DFT results

r2SCAN+rVV10 predicts that MgTe (P6$_3$/m) (at T = 300 K) has a third-order anharmonic force in classically sampled thermal configurations as a percent of the harmonic force of 24, a percent 4-phonon contribution to τ⁻¹ of heat-carrying phonons of 24 and a coherences' conductivity κ$_C$ as a percentage of total lattice thermal conductivity of 4.

r2SCAN+rVV10 gives AgLa$_3$Se$_7$Sn (P6$_3$) (at T = 300 K) a third-order anharmonic force in classically sampled thermal configurations as a percent of the harmonic force of 19, a percent 4-phonon contribution to τ⁻¹ of heat-carrying phonons of 9 and a coherences' conductivity κ$_C$ as a percentage of total lattice thermal conductivity of 14.

r2SCAN+U gives F$_6$FeGe (P-1) (at T = 600 K) a third-order anharmonic force in classically sampled thermal configurations as a percent of the harmonic force of 24, a percent 4-phonon contribution to τ⁻¹ of heat-carrying phonons of 26 and a coherences' conductivity κ$_C$ as a percentage of total lattice thermal conductivity of 25.

r2SCAN meta-GGA predicts that AlGeO$_5$Y (Pbam) (at T = 300 K) has a third-order anharmonic force in classically sampled thermal configurations as a percent of the harmonic force of 13, a percent 4-phonon contribution to τ⁻¹ of heat-carrying phonons of 3 and a coherences' conductivity κ$_C$ as a percentage of total lattice thermal conductivity of 6.

r2SCAN+rVV10 predicts that Br$_2$NbS$_2$ (C2/m) (at T = 600 K) has a third-order anharmonic force in classically sampled thermal configurations as a percent of the harmonic force of 21, a percent 4-phonon contribution to τ⁻¹ of heat-carrying phonons of 11 and a coherences' conductivity κ$_C$ as a percentage of total lattice thermal conductivity of 7.

r2SCAN meta-GGA predicts that ErTaO4 (P2/c) (at 600 K) has a third-order anharmonic force in classically sampled thermal configurations as a percent of the harmonic force of 20, a percent 4-phonon contribution to τ⁻¹ of heat-carrying phonons of 10 and a coherences' conductivity κ$_C$ as a percentage of total lattice thermal conductivity of 15.

r2SCAN+rVV10 gives Ge$_3$SeTe$_2$ (P3m1) (at T = 300 K) a third-order anharmonic force in classically sampled thermal configurations as a percent of the harmonic force of 21, a percent 4-phonon contribution to τ⁻¹ of heat-carrying phonons of 12 and a coherences' conductivity κ$_C$ as a percentage of total lattice thermal conductivity of 10.

r2SCAN meta-GGA gives MgO$_5$Te$_2$ (Pbcn) (at T = 300 K) a third-order anharmonic force in classically sampled thermal configurations as a percent of the harmonic force of 16, a percent 4-phonon contribution to τ⁻¹ of heat-carrying phonons of 8 and a coherences' conductivity κ$_C$ as a percentage of total lattice thermal conductivity of 16.

r2SCAN+rVV10 predicts that HoTe$_2$Tl (R-3m) (at T = 300 K) has a third-order anharmonic force in classically sampled thermal configurations as a percent of the harmonic force of 22, a percent 4-phonon contribution to τ⁻¹ of heat-carrying phonons of 18 and a coherences' conductivity κ$_C$ as a percentage of total lattice thermal conductivity of 6.

r2SCAN+U predicts that F$_6$MnZn (P-31c) (at T = 600 K) has a third-order anharmonic force in classically sampled thermal configurations as a percent of the harmonic force of 24, a percent 4-phonon contribution to τ⁻¹ of heat-carrying phonons of 18 and a coherences' conductivity κ$_C$ as a percentage of total lattice thermal conductivity of 21.

r2SCAN+U predicts that Mn3SiS2F6 (C2) (at 300 K) has a third-order anharmonic force in classically sampled thermal configurations as a percent of the harmonic force of 16, a percent 4-phonon contribution to τ⁻¹ of heat-carrying phonons of 22 and a coherences' conductivity κ$_C$ as a percentage of total lattice thermal conductivity of 21.

r2SCAN meta-GGA gives arsenopyrite-type RuSbTe (at T = 600 K) a third-order anharmonic force in classically sampled thermal configurations as a percent of the harmonic force of 17, a percent 4-phonon contribution to τ⁻¹ of heat-carrying phonons of 6 and a coherences' conductivity κ$_C$ as a percentage of total lattice thermal conductivity of 2.

r2SCAN meta-GGA predicts that σ-AlNb$_2$ (at T = 600 K) has a third-order anharmonic force in classically sampled thermal configurations as a percent of the harmonic force of 16, a percent 4-phonon contribution to τ⁻¹ of heat-carrying phonons of 4 and a coherences' conductivity κ$_C$ as a percentage of total lattice thermal conductivity of 4.

r2SCAN meta-GGA gives Ge$_3$W$_5$ (I4/mcm) (at T = 300 K) a third-order anharmonic force in classically sampled thermal configurations as a percent of the harmonic force of 13, a percent 4-phonon contribution to τ⁻¹ of heat-carrying phonons of 6 and a coherences' conductivity κ$_C$ as a percentage of total lattice thermal conductivity of 6.

r2SCAN+rVV10 gives CF$_2$Sc$_2$ (P-3m1) (at T = 300 K) a third-order anharmonic force in classically sampled thermal configurations as a percent of the harmonic force of 15, a percent 4-phonon contribution to τ⁻¹ of heat-carrying phonons of 5 and a coherences' conductivity κ$_C$ as a percentage of total lattice thermal conductivity of 3.

r2SCAN meta-GGA predicts that Cu$_3$NbSSe$_3$ (R3m) (at T = 600 K) has a third-order anharmonic force in classically sampled thermal configurations as a percent of the harmonic force of 26, a percent 4-phonon contribution to τ⁻¹ of heat-carrying phonons of 20 and a coherences' conductivity κ$_C$ as a percentage of total lattice thermal conductivity of 4.